Task: estimate the r2SCAN+rVV10 shifted to the HSE06 gap result for H3 K1 O6 Se2 (#14).
Answer: RI at 589 nm (12° from the c axis) 1.71, index of refraction at 14° to the a-axis for a wavelength of 589 nm 1.77 and RI at 589 nm (along b) 1.77

Task: estimate the r2SCAN shifted to the HSE06 gap result for EuAl2O(BO3)2 (R32).
Answer: ordinary index no at 589 nm (E ⊥ c) 1.58 and c-axis refractive index at 589 nm 1.53

Q: What does r2SCAN+rVV10 shifted to the HSE06 gap give for K1 Np1 Rb2 Se4 (#10)?
A: The RI at 589 nm (along b) is 2.20, the index of refraction at 52° to the a-axis for a wavelength of 589 nm is 2.18 and the RI at 589 nm (34° from the c axis) is 2.55.

Q: What does r2SCAN+rVV10 shifted to the HSE06 gap give for Ca(OTf)2 (CaC2S2O6F6) (#148)?
A: The ordinary index no at 589 nm (E ⊥ c) is 1.49 and the c-axis refractive index at 589 nm is 1.45.

Q: What does r2SCAN+rVV10 shifted to the HSE06 gap give for Cl1 I1 N2 Sr4 (#166)?
A: The ordinary index no at 589 nm (E ⊥ c) is 2.25 and the c-axis refractive index at 589 nm is 2.29.

Q: What does r2SCAN shifted to the HSE06 gap give for Ag1 Eu1 F6 Rb2 (#2)?
A: The RI at 589 nm (44° from the c axis) is 1.64, the index of refraction at 44° to the a-axis for a wavelength of 589 nm is 1.72 and the RI at 589 nm (46° from the c axis) is 1.81.

Task: estimate the r2SCAN shifted to the HSE06 gap result for Ca2 Mo1 N3 (#2).
Answer: index of refraction at 23° to the a-axis for a wavelength of 589 nm 2.74, RI at 589 nm (vibration direction 51° from b) 2.82 and n(589 nm) nearly ⊥ ab 3.04

Task: estimate the r2SCAN+rVV10 shifted to the HSE06 gap result for C5H8O5 (#5).
Answer: RI at 589 nm (along b) 1.53, index of refraction at 38° to the a-axis for a wavelength of 589 nm 1.58 and RI at 589 nm (48° from the c axis) 1.58